Computed values

AuInS<sub>2</sub> in #84 / HSE / conventional cell volume (Z = 2) 275.9 Å³
Ta<sub>3</sub>Mo<sub>2</sub>Rh in #123 / PET-MAD-S 1.6 (machine-learned potential) / conventional cell volume 98.64 Å³ / number of formula units Z 1
marcasite-type ruthenium diarsenide in #58 / GGA-PBEsol / conventional cell volume 99.43 Å³ / number of formula units Z 2 / volume per atom 16.57 Å³
CsMgBeBr<sub>5</sub> in #1 / HSE / conventional cell volume (Z = 1) 285.5 Å³
Pd<sub>3</sub>Se<sub>2</sub> in #155 / r²SCAN / conventional cell volume (hexagonal axes, 15 atoms) 283.6 Å³ / volume per atom 18.91 Å³
Th2S3-type Ti2O3 in Pnma / HSE / conventional cell volume (Z = 4) 177.8 Å³
SrNiCuAl in #160 / PET-OMat-S (machine-learned potential) / conventional cell volume (hexagonal axes) 247.4 Å³ / number of formula units Z 3
Pb<sub>2</sub>TiMnO<sub>6</sub> in #123 / GGA-PBE / conventional cell volume (10 atoms) 120.7 Å³ / volume per atom 12.07 Å³
NaCd<sub>2</sub>AlS<sub>4</sub> in #121 / AM05 / conventional cell volume (Z = 2) 384.0 Å³ / volume per atom 24.00 Å³
L12 Pt<sub>3</sub>Zn in #221 / GGA-PBEsol / conventional cell volume (4 atoms) 57.93 Å³
Rb6OPo2 in P-3m1 / MS-B86bl / conventional cell volume 384.7 Å³ / number of formula units Z 1
Fe<sub>2</sub>RhCo in #225 / MACE-MPA-0 (machine-learned potential) / conventional cell volume (16 atoms) 203.8 Å³ / volume per atom 12.74 Å³